DFT results

1. monoclinic Si4GeC3 [Cm, No. 8]: MACE-MPA-0 (machine-learned potential) conventional cell volume 206.5 Å³, number of formula units Z 2
2. orthorhombic Ir2Pb [Pnma, No. 62]: DFT (PBEsol) cell volume (12 atoms) 203.0 Å³